Calculated properties

Q: What does r2SCAN with HSE06 band edges give for Ge on P's site in SrP2 [P21/c] (site 4e at 0.43 0.6 0.28, in the growth that favours it most)?
A: The formation energy with Fermi level in mid gap is 1.00 eV.

Q: What does r2SCAN with HSE06 band edges give for a vacancy on the Si sublattice (V_Si) in triclinic PtSi3P2 [P1, triclinic] (site 1a at 0.2 0.74 0.84, in the growth that favours it most) (remark: further charges may be stable)?
A: The formation energy with Fermi level in mid gap is 2.73 eV.

Q: What does r2SCAN with HSE06 band edges give for Mg on Y's site in YWN3 [C2/c] (site 4e at 0 0.09 0.25, in the growth that favours it most) (remark: further charges may be stable)?
A: The formation energy with Fermi level in mid gap is 2.69 eV.

Task: estimate the r2SCAN with HSE06 band edges result for Cu substituting for Zn (Cu_Zn) in 15R-ZnS (site 3a at 0 0 0, in the growth that favours it most) (remark: further charges may be stable).
Answer: formation energy with Fermi level in mid gap 0.04 eV